{"formula": "Ca3Rh2In3 intermetallic", "sg": "P-62m", "xc": "r²SCAN", "perceptual lightness L*": 80, "redness (a*)": -2, "b*": -4, "CIE 1976 a,b chroma": 4}
{"formula": "BeZn4S3Te2", "sg": "R3m", "case": "(11-20) surface, 3.9 Å film", "xc": "HSE", "surface electron affinity (EA) [eV]": 2.64}
{"formula": "LiAg3I4 (lithium silver iodide)", "sg": "I-42m", "xc": "PET-OMAD-S (machine-learned potential)", "bulk modulus [GPa]": 24}
{"formula": "LaCoSi3 (lanthanum cobalt silicide)", "sg": "I4mm", "xc": "r²SCAN", "absorption cross section per unit volume of a small sphere in water from 400 to 700 nm [μm²/μm³]": 12, "absorption cross section per unit volume of a small sphere in water from 700 to 1350 nm [μm²/μm³]": 3.9}
{"formula": "VW3C4 (vanadium tungsten carbide)", "sg": "P63/mmc", "xc": "r²SCAN", "remark": "the crystal is unstable", "energy released upon reaction with solid Ni [eV per Ni atom]": 0.02}
{"formula": "CoMn2TiO6", "sg": "R3", "xc": "r²SCAN+U", "V/N [Å^3/atom]": 10.3}
{"formula": "monoclinic MoO2(010)/SiO2(101) [I-42d] stack", "xc": "r²SCAN+rVV10", "shortest nearest-neighbor distance across the interface [angstrom]": 1.64}
{"formula": "Ba2FeWO6", "sg": "Immm", "xc": "r²SCAN+U", "b-axis electron effective mass [m₀]": 0.82, "electron effective mass along the a axis [m₀]": 1.2, "electron effective mass along c [m₀]": 6.3}
{"formula": "amorphous Ge–Sb–P–Se (23 at.% Ge, 31 at.% Sb, 7 at.% P and 39 at.% Se)", "xc": "r²SCAN+rVV10", "remark": "a learned potential made the glass", "dens. [g cm⁻³]": 5.18}
{"formula": "Co6O5F7", "sg": "P1", "xc": "r²SCAN+U", "magnetisation μ0M [T]": 0.062}
{"formula": "MnCr2F8 (manganese chromium fluoride)", "sg": "I-42m", "xc": "r²SCAN+U shifted to the HSE06 gap", "static refractive index n(0)": 1.63, "ε∞": 2.67, "n(589 nm)": 1.66, "zero-frequency electronic birefringence Δn(0)": 0.012, "Δn at 589 nm": 0.014, "Abbe no.": 37}
{"formula": "CsLaTiS4 (cesium lanthanum titanium sulfide)", "sg": "P21/m", "xc": "r²SCAN+rVV10 shifted to the HSE06 gap", "direct absorption onset at α = 1 μm⁻¹ [eV]": 3.40, "calculated absorption onset relative to the band gap [eV]": 0.19, "direct absorption onset at α = 10 μm⁻¹ [eV]": 3.57, "direct absorption coefficient at 589 nm [per μm]": 0.00, "maximum theoretical PV efficiency for a 0.5-micrometer-thick absorber (direct absorption only) [%]": 1.7}
{"formula": "Y3CuGeS7", "sg": "P63", "xc": "r²SCAN", "dE_g/dP [meV/GPa]": 26.2, "calculated ∂Eg/∂(ln V) [eV]": -1.64, "calculated volume deformation potential of the minimum direct band gap [eV]": -1.67, "inverse volume compressibility [GPa]": 62.7}
{"formula": "Zn2SeTe", "sg": "P-4m2", "xc": "r²SCAN", "mass per unit volume [g cm⁻³]": 5.477, "nearest-neighbor distance averaged over all atoms [angstrom]": 2.522, "unit-cell edge length a [angstrom]": 4.173, "unit-cell edge length c [angstrom]": 5.873, "minimum pair distance r_min around Zn sites [angstrom]": 2.492}
{"formula": "Y2H2BrCl3", "sg": "P3m1", "xc": "r²SCAN+rVV10", "nearest-neighbour bond length d(Y–H) [angstrom]": 2.17, "nearest-neighbour bond length d(Y–Cl) [angstrom]": 2.78, "nearest-neighbour bond length d(H–Br) [angstrom]": 2.89}
{"formula": "BaMn(CO3)2", "sg": "R-3", "xc": "r²SCAN+U", "Pugh's ratio B/G": 2.82, "vl [km s⁻¹]": 5.18, "S-wave velocity VS [km s⁻¹]": 2.54, "average sound speed v_avg [km s⁻¹]": 2.85, "Debye temperature (ΘD) [K]": 361, "glass limit of κ_lat [W m⁻¹ K⁻¹]": 1.0}
{"formula": "ScCu2Si2 (scandium copper silicide)", "sg": "I4/mmm", "case": "Zr substitutional on Sc (Zr_Sc), site fraction 1/5", "xc": "PET-OMat-S (machine-learned potential)", "substitution energy [eV]": 0.04}
{"formula": "RbNaS (rubidium sodium sulfide)", "sg": "P4/nmm", "xc": "sX-LDA", "calculated bandgap energy [eV]": 2.72}
{"formula": "CaIn2F8 (calcium indium fluoride)", "sg": "C2/m", "xc": "r²SCAN", "electron DOS mass mde [m₀]": 0.48, "effective conduction band density of states (300 K) [cm^-3]": 8.4e+18, "CB1–CB2 separation [eV]": 2.91, "mh* [m₀]": 5.1, "m*_DOS,h [m₀]": 11, "valence band effective density of states Nv at 300 K [cm^-3]": 8.9e+20}
{"formula": "Cs4MnAs2S8", "sg": "P-1", "case": "(001)-oriented surface, terminated by Cs over MnS, from the bulk band edges", "xc": "HSE", "E_vac − E_VBM [eV]": 4.55}
{"formula": "Ca2MoO5 (calcium molybdenum oxide)", "sg": "C2", "xc": "HSE06+BSE", "lowest direct exciton binding energy [eV]": 1.944, "lowest optically allowed excitonic transition energy [eV]": 3.076, "refractive index at 589 nm including excitonic effects": 1.990}
{"formula": "Ge3TeSe2", "sg": "P3m1", "case": "evaluated at temperature T = 600 K", "xc": "r²SCAN+rVV10", "intragrain lattice thermal conductivity along a for a grain size of 100 nm [W m⁻¹ K⁻¹]": 1.2, "lattice thermal conductivity along the b axis within a single 100 nm grain [W m⁻¹ K⁻¹]": 1.2, "lattice contribution to the thermal conductivity along c within one grain of size 100 nm [W m⁻¹ K⁻¹]": 0.64}
{"formula": "Sr2ErNpN4", "sg": "P2/m", "xc": "r²SCAN", "V/N [Å^3/atom]": 16.0}
{"formula": "CsLiCN2", "sg": "P2/c", "case": "Si substitutional on N (Si_N), under the most favorable growth conditions for the defect", "xc": "r²SCAN with HSE06 band edges", "remark": "further charges may be stable", "formation energy in the +2 charge state with the Fermi level at the valence band maximum [eV]": 1.34, "formation energy in the +1 charge state with the Fermi level at the valence band maximum [eV]": 2.56, "formation energy in the 0 charge state with the Fermi level at the valence band maximum [eV]": 4.28, "formation energy in the -1 charge state with the Fermi level at the valence band maximum [eV]": 6.85}